Ag2Sc2GeO6 [C2/m]; r2SCAN; shear modulus of elasticity 33.2 GPa; Young's modulus E 89.9 GPa; Poisson's coefficient ν 0.35; D_calc 5.11 g/cm3; bulk modulus of elasticity 90.9 GPa; Ranganathan–Ostoja-Starzewski anisotropy index 18
SrCu₄Au₃O₁₂ [Im3̄, cubic]; r2SCAN; shear modulus of elasticity 84.0 GPa; Young's modulus E 219 GPa; Poisson's coefficient ν 0.30; D_calc 8.87 g/cm3; bulk modulus of elasticity 183 GPa; Ranganathan–Ostoja-Starzewski anisotropy index 0.05
LaNiPdGa [R3m, rhombohedral]; r2SCAN; shear modulus of elasticity 28.8 GPa; Young's modulus E 78.1 GPa; Poisson's coefficient ν 0.36; D_calc 7.95 g/cm3; bulk modulus of elasticity 89.8 GPa; Ranganathan–Ostoja-Starzewski anisotropy index 0.62
YPSe₃S [P1̄, triclinic]; r2SCAN+rVV10; shear modulus of elasticity 10.2 GPa; Young's modulus E 26.3 GPa; Poisson's coefficient ν 0.29; D_calc 4.13 g/cm3; bulk modulus of elasticity 18.1 GPa; Ranganathan–Ostoja-Starzewski anisotropy index 4.6
Mg3RuIr2Sn3 [P-62m]; r2SCAN; shear modulus of elasticity 53.2 GPa; Young's modulus E 140 GPa; Poisson's coefficient ν 0.32; D_calc 9.47 g/cm3; bulk modulus of elasticity 123 GPa; Ranganathan–Ostoja-Starzewski anisotropy index 0.15
K₄PdP₂S₈ [P1̄, triclinic]; r2SCAN+rVV10; shear modulus of elasticity 9.9 GPa; Young's modulus E 25.4 GPa; Poisson's coefficient ν 0.29; D_calc 2.54 g/cm3; bulk modulus of elasticity 19.4 GPa; Ranganathan–Ostoja-Starzewski anisotropy index 1.5
C8H5N5 [P-1]; r2SCAN+rVV10; shear modulus of elasticity 6.1 GPa; Young's modulus E 15.9 GPa; Poisson's coefficient ν 0.30; D_calc 1.43 g/cm3; bulk modulus of elasticity 12.7 GPa; Ranganathan–Ostoja-Starzewski anisotropy index 3.2
Sc₃Ge₂ [R3̄, rhombohedral]; r2SCAN; shear modulus of elasticity 53.6 GPa; Young's modulus E 131 GPa; Poisson's coefficient ν 0.23; D_calc 4.45 g/cm3; bulk modulus of elasticity 78.2 GPa; Ranganathan–Ostoja-Starzewski anisotropy index 0.33
BaPtSn₃ [I4mm, tetragonal]; r2SCAN; shear modulus of elasticity 31.4 GPa; Young's modulus E 81.6 GPa; Poisson's coefficient ν 0.30; D_calc 8.42 g/cm3; bulk modulus of elasticity 68.3 GPa; Ranganathan–Ostoja-Starzewski anisotropy index 0.01
SrCaO₂ [R3̄m, rhombohedral]; r2SCAN; shear modulus of elasticity 68 GPa; Young's modulus E 167 GPa
Fe3(HPO4)4·4H2O [P21/c]; r2SCAN+U; shear modulus of elasticity 34.4 GPa; Young's modulus E 85.5 GPa; Poisson's coefficient ν 0.24; D_calc 2.82 g/cm3; bulk modulus of elasticity 54.3 GPa; Ranganathan–Ostoja-Starzewski anisotropy index 0.19
SrLa2Cu2O6 [I4/mmm]; r2SCAN; shear modulus of elasticity 71.2 GPa; Young's modulus E 183 GPa; Poisson's coefficient ν 0.28; D_calc 6.65 g/cm3; bulk modulus of elasticity 140 GPa; Ranganathan–Ostoja-Starzewski anisotropy index 0.23
hexagonal Mn3Ge [P63/mmc]; r2SCAN; shear modulus of elasticity 61 GPa
Zr₅Sb₄ [P6₃/mcm, hexagonal]; PBEsol; shear modulus of elasticity 57 GPa; Young's modulus E 148 GPa
β-mercury peroxide; r2SCAN+rVV10; shear modulus of elasticity 12.9 GPa; Young's modulus E 36.4 GPa; Poisson's coefficient ν 0.41; D_calc 8.86 g/cm3; bulk modulus of elasticity 46.3 GPa; Ranganathan–Ostoja-Starzewski anisotropy index 7.9
CaCdSn2As4 [I-4]; r2SCAN+rVV10; shear modulus of elasticity 13 GPa; Young's modulus E 36 GPa
GdFe₄Al₈ [I4/mmm, tetragonal]; r2SCAN; shear modulus of elasticity 89 GPa; Young's modulus E 214 GPa
C₂H₆ONCl [P2₁/m, monoclinic]; r2SCAN+rVV10; shear modulus of elasticity 6.5 GPa; Young's modulus E 17.3 GPa; Poisson's coefficient ν 0.34; D_calc 1.49 g/cm3; bulk modulus of elasticity 14.1 GPa; Ranganathan–Ostoja-Starzewski anisotropy index 4.7
Ba₃In₄O₉ [R32, rhombohedral]; r2SCAN; shear modulus of elasticity 48 GPa; Young's modulus E 127 GPa
Ni₈Si [I4/mmm, tetragonal]; r2SCAN; shear modulus of elasticity 98.8 GPa; Young's modulus E 258 GPa; Poisson's coefficient ν 0.31; D_calc 8.77 g/cm3; bulk modulus of elasticity 224 GPa; Ranganathan–Ostoja-Starzewski anisotropy index 1.0
Ni2Rh7Ir2 [P-1]; r2SCAN; shear modulus of elasticity 148 GPa; Young's modulus E 376 GPa; Poisson's coefficient ν 0.27; D_calc 13.8 g/cm3; bulk modulus of elasticity 276 GPa; Ranganathan–Ostoja-Starzewski anisotropy index 0.37
C₁₂H₁₂O₆P₂Pb [C2/c, monoclinic]; r2SCAN+rVV10; shear modulus of elasticity 9.1 GPa; Young's modulus E 23.6 GPa; Poisson's coefficient ν 0.30; D_calc 2.51 g/cm3; bulk modulus of elasticity 18.5 GPa; Ranganathan–Ostoja-Starzewski anisotropy index 1.6
SnTe5 [P2/m]; r2SCAN+rVV10; shear modulus of elasticity 12.2 GPa; Young's modulus E 33.1 GPa; Poisson's coefficient ν 0.36; D_calc 6.51 g/cm3; bulk modulus of elasticity 38.8 GPa; Ranganathan–Ostoja-Starzewski anisotropy index 12
RbLiZn₂O₃ [P4₂/mnm, tetragonal]; r2SCAN; shear modulus of elasticity 37.7 GPa; Young's modulus E 98.1 GPa; Poisson's coefficient ν 0.30; D_calc 4.96 g/cm3; bulk modulus of elasticity 82.1 GPa; Ranganathan–Ostoja-Starzewski anisotropy index 0.12
NaLi₂In₃Se₃S₃ [Cm, monoclinic]; r2SCAN+rVV10; shear modulus of elasticity 33 GPa; Young's modulus E 80 GPa
LaMnFeC₂ [I4̄m2, tetragonal]; r2SCAN; shear modulus of elasticity 83.9 GPa; Young's modulus E 214 GPa; Poisson's coefficient ν 0.28; D_calc 7.21 g/cm3; bulk modulus of elasticity 161 GPa; Ranganathan–Ostoja-Starzewski anisotropy index 0.73
BaAu2SiSeS3 [P1]; r2SCAN+rVV10; shear modulus of elasticity 12.1 GPa; Young's modulus E 32.7 GPa; Poisson's coefficient ν 0.35; D_calc 6.16 g/cm3; bulk modulus of elasticity 35.1 GPa; Ranganathan–Ostoja-Starzewski anisotropy index 2.1
Hf₄C₂SeS [P6̄m2, hexagonal]; r2SCAN; shear modulus of elasticity 125 GPa; Young's modulus E 304 GPa; Poisson's coefficient ν 0.21; D_calc 11.5 g/cm3; bulk modulus of elasticity 175 GPa; Ranganathan–Ostoja-Starzewski anisotropy index 0.06
Sc₂GeSe [I4₁/amd, tetragonal]; r2SCAN; shear modulus of elasticity 55 GPa; Young's modulus E 134 GPa
Fe₃AgAl₂B₃ [Cmcm, orthorhombic]; PBEsol; shear modulus of elasticity 96 GPa; Young's modulus E 244 GPa
La₆CrO₁₂ [R3̄, rhombohedral]; r2SCAN; shear modulus of elasticity 49.4 GPa; Young's modulus E 131 GPa; Poisson's coefficient ν 0.33; D_calc 6.02 g/cm3; bulk modulus of elasticity 128 GPa; Ranganathan–Ostoja-Starzewski anisotropy index 0.05
Hf4CoAg [P4/mmm]; r2SCAN; shear modulus of elasticity 63.3 GPa; Young's modulus E 163 GPa; Poisson's coefficient ν 0.28; D_calc 12.7 g/cm3; bulk modulus of elasticity 125 GPa; Ranganathan–Ostoja-Starzewski anisotropy index 0.58